DFT results

Q: What does PBEsol give for NiFe7B4 (space group No. 35) (remark: another spin order may be lower)?
A: The total magnetic moment per formula unit is 11.90 μB.

Q: What does r2SCAN give for PtP3 (space group Im-3)?
A: The total magnetic moment is 0.00 μB/formula unit.

Q: What does r2SCAN+rVV10 give for SnI3 (space group R-3c)?
A: The total spin moment is 0.00 μB/formula unit.

Q: What does r2SCAN give for Ni14AlGe (space group No. 123)?
A: The magnetic moment is 8.06 μB/formula unit.

Q: What does r2SCAN give for Gd3KNa2S6 (space group C2/m) (remark: another spin order may be lower)?
A: The net magnetic moment is 21.0 μB/formula unit.

Q: What does PBE0 give for hexagonal vanadium disilicide?
A: The magnetic moment is 0.2 μB per formula unit.

Q: What does r2SCAN give for Mn3CuN (space group P-4m2)?
A: The net magnetic moment is 0.00 μB/formula unit.

Task: estimate the r2SCAN result for CaMgHf3C2O3 (space group No. 160).
Answer: magnetic moment 0.00 μB/formula unit